DFT results

formula & symmetry & case & theory & lowest zone-center optical phonon frequency (negative if imaginary) [cm^-1] \\
\hline
In5As2Sb3 & R3m & - & BEEF-vdW & 24.82 \\
OsO4 & I-42m & at 4 GPa & DFT-LDA & 170.7 \\